Computed values

non-crystalline Zn33.3Si11.1O55.6; r2SCAN+rVV10 (remark: a learned potential made the glass; this method failed its lab check; its conductivities tend to be low); Allen-Feldman thermal conductivity at 100 K: 0.422 W/mK; Allen-Feldman thermal conductivity at 150 K: 0.531 W/mK; Allen-Feldman thermal conductivity at 200 K: 0.600 W/mK; Allen-Feldman thermal conductivity at 250 K: 0.646 W/mK; Allen-Feldman thermal conductivity at 400 K: 0.722 W/mK; Allen-Feldman thermal conductivity at 500 K: 0.746 W/mK
BaGeO6Te (No. 149); DFT (r2SCAN) (remark: signs depend on the cell's orientation); r22 Pockels coefficient: 0.77 pm/V; r41 Pockels coefficient: 0.20 pm/V